Computed values

PET-OMat-S (machine-learned potential) gives Mg3HgRhNi [#5] a cell volume of 219.5 Å³ and a number of atoms in the cell of 12.
DFT-HSE06 gives TiAgAl5 [P4/mmm] a cell volume (Z = 1) of 119.1 Å³.
DFT-r2SCAN predicts that Y2Sc2Si3 [#187] has a cell volume of 178.1 Å³ and a number of atoms in the cell of 7.
DFT-PBE predicts that cubic disilver oxide [#224] has a cell volume (Z = 2) of 111.4 Å³.